DFT results

DFT (r2SCAN) predicts that LaRu2Al (space group R-3m) has a ρ_calc of 8.29 g/cc, a cohesive energy per atom of 5.40 eV per atom and a density of states at the Fermi energy of 0.708 per eV per atom. r2SCAN+rVV10 predicts that TlI7 (space group P4/mbm) has a V/N of 40 Å^3/atom. r2SCAN+rVV10 predicts that Fr4SnBi2Te (space group Cm) has a ρ_calc of 5.54 g/cc and an energy relative to competing phases of 185 meV atom⁻¹. HSEsol predicts that TlAgSe (space group Pnma) has a theoretical Eg of 1.0 eV.